Calculations on La₄Se₃ (R3̄m) with r2SCAN+rVV10 yield a fractional change in magnetic moment per fractional change in volume of 1.65 and an inverse volume compressibility of 53.2 GPa.

Calculations on Zn3As2O8 (P-1) with LDA (remark: doubtful: it includes the strain energy of another functional's geometry) yield an enthalpy of formation of -1.49 eV per atom.

With r2SCAN+rVV10 with HSE06 band edges, we obtain for Ga₂O₃(0001) [R3̄c] covered by Se(101̄0) [P3₁21] a ΔE_v (Se relative to Ga₂O₃) of 1.36 eV and a ΔE_c (Se relative to Ga₂O₃) of -1.70 eV.

With r2SCAN, we obtain for Ti₂Nb₃Ru (P6₃/mmc) a Drude plasma frequency of 3.1 eV, an rms Fermi velocity √⟨v_F²⟩ of 0.35 ×10⁶ m/s, a density of states at the Fermi level for both spins of 0.53 per eV per atom, an EPC constant λ of 0.37, an electron–phonon transport coupling constant λ_tr of 0.41 and a λ_tr-weighted median phonon energy of 18 meV.